Simulation summary

Formula  Symmetry  Theory  Result
C20H22B2N2O14  P-1  r2SCAN+rVV10  hole effective mass along the a axis 1.1 mₑ
nickel disilicide (110) (Fm3̄m) on magnesium fluoride (110) (P4₂/mnm)  -  r2SCAN+rVV10  minimum atom–atom distance between film and substrate 2.31 Å; interface dipole 0.21 eV